{"formula": "Tl3AsSe3 (thallium arsenic selenide)", "sg": "No. 160", "xc": "HSE03", "unit cell volume (hexagonal axes, 21 atoms) [Å³]": 649.2}
{"formula": "VSn2S2Se4", "sg": "No. 156", "xc": "r2SCAN+rVV10", "volume of the conventional unit cell (Z = 1) [Å³]": 211.6, "volume per atom [Å³]": 23.51}
{"formula": "ScF3 (scandium fluoride)", "sg": "No. 221", "xc": "RPBE", "unit cell volume [Å³]": 69.24, "number of formula units Z": 1}
{"formula": "CaLaIn4", "sg": "No. 44", "xc": "DFT-HSE06", "volume of the conventional unit cell (12 atoms) [Å³]": 335.8, "volume per atom [Å³]": 27.99}
{"formula": "MnAl2O4", "sg": "Imma", "xc": "r2SCAN+U+rVV10", "volume of the conventional unit cell (28 atoms) [Å³]": 274.4}
{"formula": "K3NaTeSeO8", "sg": "P3m1", "xc": "MACE-MPA-0 (machine-learned potential)", "conventional cell volume (Z = 1) [Å³]": 249.0}
{"formula": "LiBaH3 (lithium barium hydride)", "sg": "No. 221", "xc": "DFT-r2SCAN", "cell volume (5 atoms) [Å³]": 63.56}
{"formula": "MgZnO2", "sg": "No. 123", "xc": "PBE+D3", "volume of the conventional unit cell [Å³]": 38.74, "number of formula units Z": 1, "volume per atom [Å³]": 9.685}
{"formula": "PbGe", "sg": "No. 216", "xc": "DFT-PBE", "conventional cell volume [Å³]": 265.5, "number of atoms in the cell": 8}
{"formula": "ferroelectric lithium tantalate", "xc": "LAK", "conventional cell volume (hexagonal axes) [Å³]": 322.1, "number of formula units Z": 6}
{"formula": "V3NbN4", "sg": "No. 139", "xc": "PET-OMAD-S (machine-learned potential)", "conventional cell volume [Å³]": 144.8, "number of formula units Z": 2, "volume per atom [Å³]": 9.049}
{"formula": "ScMnAsO", "sg": "No. 129", "xc": "optB88-vdW", "unit cell volume [Å³]": 113.6, "number of atoms in the cell": 8}
{"formula": "HfCuGe2", "sg": "No. 129", "xc": "r2SCAN+rVV10", "cell volume V [Å³]": 127.7, "number of formula units Z": 2}
{"formula": "GaAlNAs", "sg": "No. 156", "xc": "DFT-PBEsol", "volume of the conventional unit cell (Z = 1) [Å³]": 65.94, "volume per atom [Å³]": 16.49}
{"formula": "InBiS2", "sg": "No. 13", "xc": "OFR2", "unit-cell volume (Z = 2) [Å³]": 202.3}
{"formula": "Ba2Cu6In", "sg": "P-3m1", "xc": "WC", "volume of the conventional unit cell (Z = 1) [Å³]": 177.8}
{"formula": "CuBeInS3", "sg": "No. 4", "xc": "DFT-r2SCAN", "unit cell volume [Å³]": 223.4, "number of formula units Z": 2}
{"formula": "BiAl2SbP2TeS8", "sg": "P1", "xc": "r2SCAN+rVV10", "cell volume V (Z = 1) [Å³]": 429.8}
{"formula": "Ti2MoSb", "sg": "No. 123", "xc": "MACE-MPA-0 (machine-learned potential)", "unit-cell volume [Å³]": 68.36, "number of atoms in the cell": 4}
{"formula": "K2CdThTe4", "sg": "No. 10", "xc": "PET-MAD-S 1.6+D3(BJ) (machine-learned potential)", "volume of the unit cell (Z = 1) [Å³]": 282.7}
{"formula": "K3CrS4", "sg": "No. 42", "xc": "DFT-r2SCAN", "volume of the unit cell (32 atoms) [Å³]": 885.8, "volume per atom [Å³]": 27.68}
{"formula": "TiInNi2O6", "sg": "No. 146", "xc": "DFT-PBEsol", "unit-cell volume (hexagonal axes) [Å³]": 306.1, "number of formula units Z": 3, "volume per atom [Å³]": 10.20}
{"formula": "LiVSSe", "sg": "Cm", "xc": "PET-OMat-S (machine-learned potential)", "conventional cell volume [Å³]": 130.3, "number of atoms in the cell": 8}
{"formula": "CaHf15Ti16Al16", "sg": "No. 164", "xc": "DFT-r2SCAN", "cell volume V [Å³]": 878.9, "number of atoms in the cell": 48}